Calculated properties

compound & symmetry & method & remark & result \\
\hline
Cu1 Ge2 Si1 Sr2 & Fmmm, #69 & DFT (r2SCAN) & - & formation energy relative to the convex hull 3 meV atom⁻¹; cohesive energy 3.91 eV per atom; N(E_F) 0.15 per eV per atom; unenhanced Sommerfeld coefficient γ 2.10 mJ/(mol K²); density 4.87 g/cc \\
amorphous 60.1SnO2–25.2Ga2O3–14.7In2O3 (mol%) & - & r2SCAN+rVV10 & a learned potential made the glass & vibrational entropy at 300 K 2.41 k_B per atom; vibrational zero-point energy 68.1 meV atom⁻¹ \\